monoclinic Ag₂Au₂In in C2/m | DFT (r2SCAN) | unscreened plasma energy of free electrons: 7.45 eV | least unscreened plasma energy over polarisations: 6.98 eV | plasmonic quality −ε1/ε2 at 633 nm: 1.5 | sunlight absorbed by an opaque piece: 18 % | daylight through a 10 nm film: 32 % | width of hyperbolic range: 0.00 eV
orthorhombic La₂SeO₅ in Aem2, at a pressure of 2 GPa | TPSSh | calculated band gap: 4.4 eV
rhombohedral Tl₃SeO₃F₃ in R3m | DFT (LDA) | formation energy: -1.3 eV per atom
monoclinic selenium tetrachloride (SeCl₄) in C2/c | r²SCANh | calculated band gap: 3.9 eV
LaNi2Al10 in Cmcm | DFT (r2SCAN) | interband ε2 (0.5 eV): 147 | interband ε2 (0.75 eV): 81 | interband ε2 (1 eV): 60 | interband ε2 (1.25 eV): 46 | interband ε2 (1.5 eV): 38 | interband ε2 (2 eV): 28
triclinic LaMnGeO₅ in P-1 | r²SCAN+U | formation energy: -2.6 eV per atom
monoclinic Ag₂HgSiS₂Se₂ in C2, bromine-for-sulfur substitution, on 1 of 8 sublattice sites | DFT (r2SCAN) | calculated widest gap near the Fermi level: 0.395 eV | calculated gap between filled and empty levels: 0.000 eV
rhombohedral KZn₂(BO₃)Br₂ in R32 | DFT (r2SCAN) | field gradient Vzz (K): 0.52 ×10²¹ V/m² | field gradient's asymmetry (K): 0.00 | quadrupole coupling size (K): 0.757 MHz | highest NQR line (K): 0.378 MHz | field gradient Vzz (Zn): 1.68 ×10²¹ V/m² | field gradient's asymmetry (Zn): 0.00
orthorhombic SrPdZn₂Ga in Imm2 | DFT (r2SCAN) | resistivity times mean free path along worst axis: 19.7 ×10⁻¹⁶ Ω m²
triclinic ZnGa₃ON₃ in P1, manganese-for-zinc substitution, 1a (0.49, 0.5, 0.5) | r²SCAN with HSE06 band edges | emission width at 300 K (hole capture at charge 0): 0.46 eV
TiTaO4 in I41md | r²SCAN+U | thermal pressure at 300 K (a): 2.0 MPa/K | thermal pressure at 300 K (b): 2.0 MPa/K | thermal pressure at 300 K (c): 2.7 MPa/K
monoclinic TlMn₂Se₄ in P2/m | r²SCAN+rVV10 | sizes of spin moments (with spin-orbit coupling, Mn): 3.63 μB | net spin moment (with spin-orbit coupling): 7.00 μB per formula unit
La2Ir2Al3 in C2/m | DFT (r2SCAN) | field gradient Vzz (La): -20.0 ×10²¹ V/m² | field gradient's asymmetry (La): 0.53 | quadrupole coupling size (La): 99.6 MHz | highest NQR line (La): 20.7 MHz
trigonal ZrTiSe₂Te₂ in P3m1 | HSE06+D3(BJ) (remark: doubtful: it includes the strain energy of another functional's geometry) | formation energy: -1.1 eV per atom
Cd4SiS6 in Cc, electrons | HSE06 + spin-orbit coupling | Seebeck coefficient at 300 K (doping 1e+18 per cm³): -304 μV/K | Seebeck coefficient at 300 K (doping 1e+19 per cm³): -128 μV/K | Seebeck coefficient at 300 K (doping 1e+20 per cm³): -35 μV/K
hexagonal Ru₃Ir in P6₃/mmc | DFT (r2SCAN) | colour CIELAB (L*): 87 | colour CIELAB (a*): -3 | colour CIELAB (b*): -3 | colour CIELAB (C*): 4